With r2SCAN meta-GGA, we obtain for the LaFeRhGe<sub>2</sub> (101) surface (I-4m2) (terminated by a half layer of La, with Fe beneath) a work function of 2.79 eV.
Calculations on SrCaNI (P-3m1) with SG4 (remark: without LO-TO splitting) yield a highest zone-center phonon frequency of 432 cm⁻¹.
Calculations on V<sub>6</sub>PtAl (Pm-3) with r2SCAN meta-GGA yield a shear modulus of 102 GPa, a Young's modulus of 257 GPa, a Poisson ratio of 0.26, a density of 8.04 g/cm³ and a hydrostatic bulk modulus of 178 GPa.
With r2SCAN meta-GGA, we obtain for Sr<sub>2</sub>TiPd<sub>3</sub>Sb<sub>4</sub> (P-4m2) a shear modulus of 27.0 GPa, a Young's modulus of 72.9 GPa, a Poisson ratio of 0.35, a density of 7.17 g/cm³, a hydrostatic bulk modulus of 79.3 GPa and a universal anisotropy index of 0.10.
Calculations on AuSi<sub>4</sub>Sb<sub>2</sub> (C2/m) with HISS yield a theoretical band gap of 0.00 eV.
With r²SCAN shifted to the HSE06 gap, we obtain for FrBi(CO<sub>3</sub>)<sub>2</sub> (C2/c) a refractive index at long wavelengths of 1.76, an electronic permittivity of 3.10, a refractive index at 589 nm of 1.79, a birefringence at long wavelengths of 0.083, a birefringence at 589 nm of 0.086 and a Abbe number of 42.
With r2SCAN meta-GGA, we obtain for CaAg<sub>4</sub>Ge<sub>2</sub> (Cmmm) a theoretical band gap of 0.00 eV.
Calculations on the Zr<sub>3</sub>Fe (100) surface (Cmcm) (4.9 Å film) with DFT (PBEsol) yield a net magnetic moment of 0.21 μB per atom.
With r²SCAN+rVV10, we obtain for Zr<sub>4</sub>PTe<sub>5</sub> (C2/m) an elastic constant (C44) of 42.8 GPa, an elastic constant (C55) of 32.6 GPa, an elastic constant (C66) of 35.4 GPa, an elastic constant (C15) of 6.8 GPa, an elastic constant (C25) of -7.2 GPa and an elastic constant (C35) of -8.0 GPa.
With r²SCAN with HSE06 band edges, we obtain for Li substituting for Sr (Li<sub>Sr</sub>) in Sr<sub>2</sub>Zr<sub>3</sub>O<sub>8</sub> (C2/m) (in the growth that favours it most) (remark: further charges may be stable) a formation energy with Fermi level in mid gap of 0.81 eV.
With HSE06 hybrid DFT, we obtain for Ba<sub>3</sub>Ga<sub>2</sub>(HPO<sub>3</sub>)<sub>6</sub> (R-3) a theoretical band gap of 7.05 eV.
With r²SCAN+SOC, we obtain for electrons in GaTeCl (Pnnm) a Seebeck coefficient at 600 K (doping 1e+18 per cm³) of -658 μV/K, a Seebeck coefficient at 600 K (doping 1e+19 per cm³) of -460 μV/K, a Seebeck coefficient at 600 K (doping 1e+20 per cm³) of -266 μV/K and a Seebeck coefficient at 600 K (doping 1e+21 per cm³) of -103 μV/K.
With revPBE0, we obtain for H<sub>2</sub>CdO<sub>2</sub> (Cm) (+2% biaxial strain in the (001) plane) a theoretical smallest direct gap of 4.386 eV.
With r2SCAN meta-GGA, we obtain for Ca2InSi2 (Cmmm) an interband ε2 (3 eV) of 14 and an interband ε2 (5 eV) of 5.0.
Calculations on Ti3WRu3Co (P4mm) with PBEsol+DMFT yield a largest lasting moment of a d shell in the paramagnet of 1.060 μB and a largest instantaneous moment of a d shell of 1.664 μB.
With r2SCAN meta-GGA, we obtain for K<sub>2</sub>BaPbF<sub>6</sub> (P2<sub>1</sub>/c) a field gradient Vzz (K) of -1.98 ×10²¹ V/m², a field gradient's asymmetry (K) of 0.97, a quadrupole coupling size (K) of 2.88 MHz, a highest NQR line (K) of 1.65 MHz, a field gradient Vzz (Ba) of 5.99 ×10²¹ V/m² and a field gradient's asymmetry (Ba) of 0.14.
Measurements on BaSO3 (P21/m) find a formation enthalpy of -281.9 kcal/mol (298 K). With r2SCAN meta-GGA, we obtain for BaSO<sub>3</sub> (Pm) a formation energy of -2.35 eV per atom.
With r²SCAN+SOC, we obtain for holes in BiAlTeO6 (P312) a highest power factor over relaxation time (with a coefficient of at least 100 microvolt per K, 300 K) of 6.8 ×10¹⁰ W/(m K² s).
Calculations on interstitial O in Zr3O3N2 (Cmcm) with r²SCAN with HSE06 band edges yield a transition level above valence band (0/-2) of 1.75 eV and a transition level below conduction band (0/-2) of 2.33 eV.
With r2SCAN meta-GGA, we obtain for Mg<sub>5</sub>CuZn<sub>4</sub> (P4/mmm) a unscreened plasma energy of free electrons of 8.05 eV, a least unscreened plasma energy over polarisations of 7.82 eV, a lowest plasmon of 12.06 eV, a plasmonic quality −ε1/ε2 at 633 nm of 3.1, a sunlight absorbed by an opaque piece of 14 % and a daylight through a 10 nm film of 24 %.
With r²SCAN+rVV10 with HSE06 band edges, we obtain for F substituting for Te (F<sub>Te</sub>) in ScSbTe<sub>3</sub> (Pnma) (site 4c at 0.49 0.25 0.62) a zero phonon line (hole capture at charge -1) of 0.68 eV, a relaxation energy (hole capture at charge -1) of 0.34 eV, a mean phonon energy (hole capture at charge -1) of 11 meV, a lower bound on the Huang Rhys factor (hole capture at charge -1) of 30.7, a classical barrier to nonradiative capture (hole capture at charge -1) of 0.09 eV and an emission peak if radiative (hole capture at charge -1) of 0.34 eV.
With HSE06 hybrid DFT, we obtain for Al<sub>2</sub>ScPd<sub>3</sub> (P4/mmm) (remark: doubtful: it includes the strain energy of another functional's geometry) a formation energy of -1.05 eV per atom.
With WC, we obtain for MgHgTe<sub>2</sub> (P3m1) a lowest optical phonon at the zone centre (negative if imaginary) of 21.75 cm⁻¹.
With r2SCAN meta-GGA, we obtain for Mg2Ti3O8 (C2/m) a strongest infrared line of 200 cm-1, a strongest infrared line's intensity of 3301 km/mol, a total infrared intensity of 16645 km/mol and a highest polar longitudinal frequency of 773 cm-1.